Computed values

When LiVF₃ in Cmc2₁ is calculated with r2SCAN+U, the total magnetic moment per formula unit is 0.00 μB.
We ran r²SCAN on CsBi₂F₇ in R3̄m and found that its total magnetic moment per formula unit is 0.00 μB.
When BaRhTeO₆ in P312 is calculated with r²SCAN (remark: other calculations of this phase find no net moment), the total magnetic moment per formula unit is 1.00 μB.
When Ta5Ni13Pd2 in Pmmn is calculated with r²SCAN, the total magnetic moment per formula unit is 0.00 μB.
We ran r²SCAN on LiY₃Mn₃Ge₂ in P6̄2m and found that its total magnetic moment per formula unit is 0.00 μB.
When Ti₃Pd₂PtIn₃ in P6̄2m is calculated with GGA-PBEsol (remark: another spin order may be lower), the total magnetic moment per formula unit is 1.18 μB.
When ScOsPdAl in F4̄3m is calculated with r²SCAN, the total magnetic moment per formula unit is 0.00 μB.
We ran r2SCAN+rVV10 on AgCdGaSe3 in Cm and found that its total magnetic moment per formula unit is 0.00 μB.
We ran GGA-PBEsol on Mn₄SSeTe₂ in R3m (remark: another spin order may be lower) and found that its total magnetic moment per formula unit is 19.17 μB.
When AgV2O6 in P-1 is calculated with r²SCAN, the total magnetic moment per formula unit is 0.00 μB.
We ran r²SCAN on Co₆ZnGaSi₄ in P6/mmm (remark: another spin order may be lower) and found that its total magnetic moment per formula unit is 2.94 μB.
We ran r2SCAN+rVV10 on Ge2SiP4 in P2/m and found that its total magnetic moment per formula unit is 0.00 μB.
We ran GGA-PBE on SrPdSi in P2₁3 and found that its total magnetic moment per formula unit is 0.00 μB.
When Ba₄Co₃O₉ in Cm is calculated with r2SCAN+U, the total magnetic moment per formula unit is 0.00 μB.
We ran r2SCAN+rVV10 on V₂OBr₂ in I4/mmm and found that its total magnetic moment per formula unit is 0.00 μB.
We ran r²SCAN on tellurium dioxide in Pna2₁ and found that its total magnetic moment per formula unit is 0.00 μB.